First-principles data

cubic perovskite BaNpO3; r²SCAN+U; magnetic moment: 0.00 μB per formula unit
DyPo2 [No. 63]; r²SCAN (remark: 4f moments left out); magnetic moment: 0.00 μB per formula unit
C3InZr4 [No. 194]; GGA-PBEsol; magnetic moment: 0.00 μB per formula unit
Li3Sb4U3 [No. 220]; r²SCAN (remark: the magnetic order is undecided); magnetic moment: 9.0 μB per formula unit
CaLuN3Ta [No. 12]; HSE; magnetic moment: 0.00 μB per formula unit
Gd2LaPb9 [No. 164]; r²SCAN (remark: another spin order may be lower); magnetic moment: 14.30 μB per formula unit
InN5Ti3 [No. 10]; r²SCAN; magnetic moment: 0.00 μB per formula unit
B2F2O3Pb [No. 7]; r²SCAN+rVV10; magnetic moment: 0.00 μB per formula unit
O7Si2Ti2 [No. 12]; TM (remark: other calculations of this phase find no net moment); magnetic moment: 2.00 μB per formula unit
Heusler Pd2HfAl [Fm-3m]; r²SCAN; magnetic moment: 0.00 μB per formula unit
BaO8Ru2 [No. 12]; r²SCAN (remark: the magnetic order is undecided); magnetic moment: 2.00 μB per formula unit
NbV2W [No. 123]; r²SCAN; magnetic moment: 0.00 μB per formula unit
Ca4Al2Mn2O11 [P4/mmm]; GGA-PBEsol (remark: not the ground state); magnetic moment: 6.01 μB per formula unit
F6LiNi3O2 [No. 14]; r²SCAN (remark: another spin order may be lower); magnetic moment: 7.01 μB per formula unit
AgCrSSe [R3m]; SCAN (remark: another spin order may be lower); magnetic moment: 3.0 μB per formula unit
NiSi2V [No. 55]; r²SCAN (remark: the magnetic order is undecided); magnetic moment: 0.00 μB per formula unit